DFT results

## tetragonal Pt12In2AlGa [I4/mmm]
SevenNet-l3i5 (machine-learned potential) results
bulk modulus B_0: 212 GPa

## hexagonal BaCaAs2 [P-6m2]
r²SCAN+rVV10 results
bulk modulus B_0: 44 GPa

## rhombohedral Ca2ZrN2 [R-3m]
r²SCAN+rVV10 results
bulk modulus B_0: 88 GPa

## rhombohedral Hf2V3Rh [R-3m]
r2SCAN results
bulk modulus B_0: 184 GPa